Simulation summary

When Y4C (P-3m1) is calculated with DFT-r2SCAN (remark: elastically unstable), the elastic constant C11 is 124 GPa, the elastic constant C12 is 34.5 GPa, the elastic constant C13 is 3.7 GPa, the elastic constant C33 is 107 GPa, the elastic constant C44 is -11.2 GPa and the elastic constant C14 is -0.9 GPa.

We ran DFT-r2SCAN on Cs2Pd(N3)4 (P21/c) and found that its average Bader charge of Cs is 0.91 e, its average Bader charge of Pd is 0.79 e and its average Bader charge of N is -0.22 e.

We ran DFT-r2SCAN on H5 Na1 O8 P2 (#14) and found that its number of 1s electrons per hydrogen atom in filled states is 0.4, its band center ε_1s − E_VBM of occupied H states is -7.22 eV, its number of 3p electrons per phosphorus atom in filled states is 1.1, its band center ε_3p − E_VBM of occupied P states is -5.07 eV, its number of 2p electrons per oxygen atom in filled states is 5.0 and its band center ε_2p − E_VBM of occupied O states is -2.73 eV.

When non-crystalline (HfO2)0.698(SiO2)0.26(La2O3)0.042 is calculated with r2SCAN+rVV10 (remark: a learned potential made the glass), the mass density ρm is 7.326 g/cm3, the modulus of elasticity is 115.088 GPa, the average coordination number of the cations is 5.778, the avg. bond length is 2.058 angstrom and the formation energy is -3.523 eV atom⁻¹.

When tusionite (MnSn(BO3)2) is calculated with DFT-HSE06, the calculated smallest direct gap is 4.07 eV.

We ran r2SCAN+rVV10 on MoO3-II (#11) (at T = 600 K) and found that its median mean free path of heat carriers is 5.6 nm, its median group velocity vg of the heat carriers is 3.4 km s⁻¹ and its median τ of heat-carrying phonons is 1.8 ps.

We ran DFT-r2SCAN on Na1 Pt1 S3 U1 (#63) and found that its atomic volume is 21.7 Å3/atom.

When F12 K1 Mg3 Rb4 (#229) is calculated with DFT-r2SCAN, the calculated electronic band gap is 0.00 eV.